DFT results

With r²SCAN and r²SCAN+rVV10, we obtain for KTlBr4 (Pnna) a high-frequency dielectric constant ε∞ of 3.54, an ionic dielectric constant of 3.41, a n of 1.88, a birefringence Δn of 0.008, a sub-bandgap reflectance of 0.094 and a clamped-ion polarisability of 23.0 Å³ per formula unit.

Calculations on InCuS (R-3m) with DFT-r2SCAN yield an enthalpy of formation of -0.11 eV/atom.

With DFT-r2SCAN, we obtain for Ag3 Au2 Ca1 (C2/m) a density of states at the Fermi level of 0.28 per eV per atom.

Calculations on V12MoGe3 (Pmmm) with DFT-r2SCAN yield a CIELAB lightness of 82, an a* value of 1, a b* of 1 and a chroma (C*ab) of 1.